First-principles data

compound & functional & remark & result & measured \\
\hline
Au/ZnTe(110) & r²SCAN with HSE06 band edges & this method failed a lab check: a barrier's change between two contacts on one III–V crystal; this method failed a lab check: a barrier's change between two nitrides or other such compounds on Si or Ge & electron barrier 1.20 eV; hole barrier 0.758 eV & Au on ZnTe: Schottky barrier for holes 0.65 eV \\
interface between a-P0.6Al0.4O2.1 and GaN & r²SCAN with hybrid band edges & a learned potential made the glass; this method failed a lab check: barrier for electrons & electron barrier 3.72 eV & - \\